- FePt3 (space group P63/mmc): DFT-r2SCAN unit-cell volume 117.8 Å³, number of formula units Z 2
- W4SSe7 (space group P3m1): r2SCAN+rVV10 conventional cell volume 246.8 Å³, number of atoms in the cell 12
- orthorhombic SnSiO3 (space group Amm2): DFT (LDA) unit-cell volume 127.1 Å³, number of atoms in the cell 10
- monoclinic Hf4Pd3Au (space group Pm): DFT-r2SCAN cell volume 150.8 Å³, number of formula units Z 1
- tetragonal Rh2CuSi2 (space group P4/mbm): DFT (LDA) cell volume (10 atoms) 127.6 Å³
- orthorhombic ZnSeO3 (zinc selenite) (space group Pbca): vdW-DF2 unit-cell volume 588.8 Å³, number of atoms in the cell 40
- triclinic Sc4Ge4NO2F27 (space group P1): r2SCAN+rVV10 unit cell volume (38 atoms) 556.3 Å³
- trigonal Ga32Al15SbO72 (space group P3): DFT-r2SCAN cell volume (120 atoms) 1126 Å³, volume per atom 9.380 Å³
- orthorhombic FeO (ferrous oxide) (space group Cmcm): MACE-MPA-0 (machine-learned potential) (remark: doubtful) conventional cell volume 103.8 Å³, number of formula units Z 4
- cubic PbZrO3 (space group Pm-3m): DFT-r2SCAN unit cell volume 72.06 Å³, number of formula units Z 1
- triclinic NiMnFeSb2(PO4)6 (space group P1): r2SCAN+U cell volume (Z = 1) 435.8 Å³, volume per atom 12.45 Å³
- AlB2-type scandium diboride: MS0 volume of the conventional unit cell (3 atoms) 30.24 Å³